First-principles data

Calculations on Y4RuRh2 (space group #139) with r²SCAN yield a field gradient Vzz (Rh) of -5.19 ×10²¹ V/m² and a field gradient's asymmetry (Rh) of 0.76.
With r²SCAN, we obtain for Sr2BiMnS5 (space group #36) a gap slope with pressure of -19.4 meV/GPa, a calculated gap slope with log volume of 0.90 eV, a calculated least direct gap slope with log volume of 0.88 eV, a log moment slope with log volume of 0.13 and a hydrostatic bulk modulus of 46.2 GPa.
Calculations on Mg2TiAl (space group #22) with r²SCAN yield a calculated band gap of 0.00 eV.
With r²SCAN, we obtain for Ba2Au3In2 (space group #12) a volume of 30.8 Å³ per atom.
Calculations on Ba3Sc2ZrO9 (space group #164) with HSE yield a volume of 14.6 Å³ per atom.
With r²SCAN, we obtain for HfCrFe (space group #74) an electrons per atom (filled shells, Hf 5d) of 3.1, a band centre from the Fermi level (filled shells, Hf 5d) of -2.13 eV, an electrons per atom (filled shells, Cr 3d) of 5.1, a band centre from the Fermi level (filled shells, Cr 3d) of -2.10 eV, an electrons per atom (filled shells, Fe 3d) of 6.7 and a band centre from the Fermi level (filled shells, Fe 3d) of -2.58 eV.
Calculations on a tellurium monovacancy (VTe) in BiTeI (bismuth telluroiodide) (space group #11) with r2SCAN+rVV10 with HSE06 band edges (remark: further charges may be stable) yield an emission width at 300 K (hole capture at charge -2) of 0.39 eV.
Calculations on C10H10Cl2CdN6O2 (space group #2) with r2SCAN+D3(BJ) yield a volume of 10.6 Å³ per atom.